| Crystal | Symmetry | Method | Remark | Result |
|---|---|---|---|---|
| NaBiF2Br2 | P4mm | PBEsol | - | unit cell volume (6 atoms) 115.9 Å³ |
| N8Si3Zr3 | P-6, hexagonal | MACE-MPA-0 (machine-learned potential) | - | volume of the conventional unit cell 189.6 Å³; number of atoms in the cell 14 |
| Ga3Se4Te2Tl3 | Cm, monoclinic | rVV10 | - | conventional cell volume (Z = 2) 745.5 Å³ |
| Cs2CeCl6 | P-3m1 | r²SCAN+rVV10 | - | unit-cell volume (Z = 1) 285.3 Å³ |
| C10H10AuN2S8 | P-1 | rVV10 | - | cell volume V (62 atoms) 816.8 Å³; volume per atom 13.17 Å³ |
| LuNaS2 | R-3m, rhombohedral | SevenNet-0 (machine-learned potential) | - | cell volume V (hexagonal axes, Z = 3) 263.7 Å³ |
| CuLaSn | P6_3/mmc, hexagonal | LDA | - | unit cell volume (Z = 2) 140.3 Å³; volume per atom 23.38 Å³ |
| BaNiSe2 | P4/nmm, tetragonal | r²SCAN | - | unit cell volume 201.3 Å³; number of formula units Z 2 |
| Ba2CdAsBi | Cmc21 | r²SCAN | - | cell volume (20 atoms) 728.1 Å³; volume per atom 36.41 Å³ |
| F6GaLa | R-3, rhombohedral | r²SCAN | doubtful: the cell's symmetry or starting geometry may have kept it from a lower structure | volume of the unit cell (hexagonal axes) 450.7 Å³; number of formula units Z 3 |
| Br2Ca2FH | P-4m2, tetragonal | optB88-vdW | - | conventional cell volume (Z = 1) 119.0 Å³ |
| HfRuTa6 | I4/mmm, tetragonal | r²SCAN | - | volume of the unit cell (16 atoms) 283.1 Å³ |
| Ba3NiRuIrO9 | P-3m1 | r²SCAN | - | unit cell volume (Z = 2) 405.0 Å³ |
| AlInO3 | R32, rhombohedral | SevenNet-l3i5 (machine-learned potential) | - | conventional cell volume (hexagonal axes, Z = 6) 327.0 Å³; volume per atom 10.90 Å³ |
| O5SiSn2Zn | P2_1, monoclinic | r²SCAN+rVV10 | - | volume of the conventional unit cell 279.2 Å³; number of formula units Z 2; volume per atom 15.51 Å³ |
| FO3Re | P2/c, monoclinic | r²SCAN+rVV10 | - | volume of the conventional unit cell (Z = 6) 405.3 Å³; volume per atom 13.51 Å³ |